compound; symmetry; case; theory; result
ordered In0.4Ga0.6P; R3m; -; DFT (PBEsol); "lowest optical phonon at the zone centre (negative if imaginary) 42.97 cm⁻¹; mean lattice thermal conductivity at 300 K 27.71 W/(m K); lattice thermal conductivity across the c axis at 300 K 31.20 W/(m K); mean lattice thermal conductivity at 300 K with a single isotope of each element 28.56 W/(m K)"
copper mercury indium sulfide (CuHg2InS4); Pmn21; lead on the copper site (Pb_{Cu}), 1 of 4 replaced; r2SCAN meta-GGA; "calculated widest gap near the Fermi level 0.245 eV; calculated gap between filled and empty levels 0.000 eV"
Ba3GeO(010) on top of calcium tungstate (001); -; -; r2SCAN+rVV10; "work of separation 0.74 J/m²; shortest distance across 2.28 Å; interface dipole -1.60 eV"
Ba2MnTeSe2; Pnma; -; r2SCAN+rVV10; "mean Bader basin volume (Ba) 28.2 Å³; mean Bader basin volume (Mn) 15.1 Å³; mean Bader basin volume (Te) 43.9 Å³; mean Bader basin volume (Se) 38.3 Å³"